Computed values

compound & symmetry & system & method & result \\
\hline
GaNSr & P4/nmm & (110) slab & the study of adsorption in HSE06 (starting from r2SCAN's structures) & ΔE_H* (HSE06) -1.03 eV \\
Au$_{3}$KSn$_{3}$ & Pmmn & (001) slab & the study of adsorption in HSE06 (starting from r2SCAN's structures) & ΔE_H* (HSE06) -0.05 eV \\
SbZr & Cmcm & (010) slab & the study of adsorption in HSE06 (starting from r2SCAN's structures) & ΔE_H* (HSE06) -0.97 eV \\
Al$_{3}$LiRh$_{4}$ & Im$\bar{3}$m & (110) slab & the study of adsorption in HSE06 (starting from r2SCAN's structures) & ΔE_H* (HSE06) -0.74 eV; ΔE_S* (HSE06) -1.701 eV; E$_{ads}$(H) − E$_{ads}$(S) (HSE06) 0.96 eV \\